Simulation summary

orthorhombic La₃Ag₅ in Fdd2 by r2SCAN -> volume 25.8 Å^3/atom